[DFT-r2SCAN] CsCl-type ZrRu: conventional cell volume = 34.64 Å³, number of formula units Z = 1
[HSE12] Si6GeCSn4 [C2]: unit cell volume = 538.8 Å³, number of atoms in the cell = 24